Simulation summary

Ca$_{4}$B$_{6}$O$_{13}$ (No. 217) by r²SCAN => total spin moment 0.00 μB/formula unit
stannite Cu$_{2}$HgGeS$_{4}$ by r²SCAN => total spin moment 0.00 μB/formula unit
Mn$_{2}$VPO$_{7}$ (No. 8) by PBE0 => total spin moment 10.00 μB/formula unit
CrFe2Rh5 (Pbam) by r²SCAN => total spin moment 5.55 μB/formula unit
Ca$_{3}$BeV$_{12}$O$_{32}$ (No. 1) by r²SCAN+U (remark: the magnetic order is undecided) => total spin moment 4.00 μB/formula unit
Li$_{2}$BaGeSe$_{4}$ (No. 121) by GGA-PBE => total spin moment 0.00 μB/formula unit
Cd$_{2}$ZnSe$_{3}$ (No. 9) by HSE => total spin moment 0.00 μB/formula unit
Cs$_{2}$Nb$_{3}$Cl$_{9}$ (No. 12) by r²SCAN+rVV10 => total spin moment 0.00 μB/formula unit